Computed values

Calculations on KScAu2Al2 [Cm] with GGA-PBE yield a volume of the conventional unit cell of 269.8 Å³, a number of formula units Z of 2 and a volume per atom of 22.48 Å³. Calculations on ScMo2Al4 [I4/mmm] with DFT-LDA yield a volume of the conventional unit cell of 220.7 Å³, a number of atoms in the cell of 14 and a volume per atom of 15.77 Å³.